DFT results

compound; space group; theory; result
cubic perovskite RbMgF3; Pm-3m; DFT-r2SCAN; "fixed-lattice dE_CBM/dT at 300 K -0.54 meV/K; zero-point renormalization of the conduction band minimum at fixed lattice parameters -231 meV; conduction band edge shift at 300 K (fixed lattice) -320 meV"
Al₄SbAs₃; P4̄3m; DFT-r2SCAN; "fixed-lattice dE_CBM/dT at 300 K -0.15 meV/K; zero-point renormalization of the conduction band minimum at fixed lattice parameters -30 meV; conduction band edge shift at 300 K (fixed lattice) -59 meV"
Ag₃P₁₁; Cm; DFT-r2SCAN; "fixed-lattice dE_CBM/dT at 300 K -0.24 meV/K; zero-point renormalization of the conduction band minimum at fixed lattice parameters -58 meV; conduction band edge shift at 300 K (fixed lattice) -102 meV"
Zn₂(PO₄)(OH); P1̄; DFT-r2SCAN; "temperature coefficient of the valence band edge at 300 K (fixed lattice) 0.44 meV/K; zero-point renormalization of the valence band maximum at fixed lattice parameters 349 meV; fixed-lattice ΔE_VBM(300 K) 426 meV"
trechmannite (AgAsS₂); -; DFT-r2SCAN; "temperature coefficient of the valence band edge at 300 K (fixed lattice) 0.27 meV/K; zero-point renormalization of the valence band maximum at fixed lattice parameters 53 meV; fixed-lattice ΔE_VBM(300 K) 113 meV"
InAl₃P₄; P4̄3m; DFT-r2SCAN; "temperature coefficient of the valence band edge at 300 K (fixed lattice) 0.19 meV/K; zero-point renormalization of the valence band maximum at fixed lattice parameters 51 meV; fixed-lattice ΔE_VBM(300 K) 88 meV"
Ag₂GaAlO₄; P3̄m1; DFT-r2SCAN; "fixed-lattice dE_CBM/dT at 300 K -0.21 meV/K; zero-point renormalization of the conduction band minimum at fixed lattice parameters -89 meV; conduction band edge shift at 300 K (fixed lattice) -129 meV"
Lu₄Hf₃O₁₂; P1̄; DFT-r2SCAN; "temperature coefficient of the valence band edge at 300 K (fixed lattice) 0.47 meV/K; zero-point renormalization of the valence band maximum at fixed lattice parameters 374 meV; fixed-lattice ΔE_VBM(300 K) 459 meV"
ZnAl₂GeN₄; I4̄2m; DFT-r2SCAN; "fixed-lattice dE_CBM/dT at 300 K -0.17 meV/K; zero-point renormalization of the conduction band minimum at fixed lattice parameters -121 meV; conduction band edge shift at 300 K (fixed lattice) -146 meV"
Ba3Ge2B6O16; P-1; DFT-r2SCAN; "temperature coefficient of the valence band edge at 300 K (fixed lattice) 0.63 meV/K; zero-point renormalization of the valence band maximum at fixed lattice parameters 499 meV; fixed-lattice ΔE_VBM(300 K) 625 meV"
CsAgSe₄; P2₁2₁2₁; DFT-r2SCAN; "fixed-lattice dE_CBM/dT at 300 K -0.67 meV/K; zero-point renormalization of the conduction band minimum at fixed lattice parameters -84 meV; conduction band edge shift at 300 K (fixed lattice) -235 meV"